Simulation summary

formula, space group, theory, remark, magnetic moment [μB/formula unit]
In₂SiTe₆, "C2/c, #15", r2SCAN+rVV10, -, 0.00
Pt2Ni, P-3m1, WC, other calculations of this phase find no net moment, 1.33
Ca₃Ga₂O₆, "P2₁/c, #14", DFT-HSE06, -, 0.00
B20 chromium monosilicide, -, PBE+D3, -, 0.00
Sc₁₆GaGe₇Se₃₂, "P4̄3m, #215", HSEsol, -, 0.00
RbCa3FeTa3O13, P21, DFT-r2SCAN, -, 0.00
Mn₉Ga₇Ge₄, "P4mm, #99", DFT-r2SCAN, -, 4.16
ScFe₂P, "Fm3̄m, #225", DFT-r2SCAN, -, 0.00
SnV₃O₇, "P2₁/m, #11", DFT-r2SCAN, another spin order may be lower, 3.00
Ti5Ru3, P4/mmm, DFT-r2SCAN, -, 0.00
inverse spinel Mg2SnO4, Imma, DFT-r2SCAN, -, 0.00
SrScIO₆, "P312, #149", DFT-r2SCAN, -, 0.00
Zr₃Os₃Ge₂B, "P6̄2m, #189", DFT-r2SCAN, -, 0.00
K₄Li₃Tl₂Ga₃F₁₈, "Immm, #71", DFT-r2SCAN, -, 0.00
Pb₄Hf₂V₂O₁₃, "Imm2, #44", DFT-r2SCAN, -, 0.00
Li3PrSb2, P-3m1, HSE03, other calculations of this phase find no net moment, 2.11